First-principles data

Crystal; Symmetry; Theory; Result
TiNiSi4; P4/mmm; DFT (PBEsol); "cell volume 86.59 Å³; number of atoms in the cell 6"
Al1 O3 Sc1; P6̄m2, #187; DFT (r2SCAN); "conventional cell volume (10 atoms) 103.7 Å³; volume per atom 10.37 Å³"